| compound | space group | method | small-sphere absorption in water over the 400–700 nm range [μm²/μm³] | small-sphere absorption in water over the 700–1350 nm range [μm²/μm³] |
|---|---|---|---|---|
| ScTi2N | Cmmm | r2SCAN | 22 | 5.4 |
| Sc3RhAu2 | P4/mmm | r2SCAN | 26 | 7.4 |